Calculations on Bi₂OTe₂ (P4/nmm, tetragonal) with G0W0 from r2SCAN yield a calculated G₀W₀ quasiparticle band gap of 0.85 eV.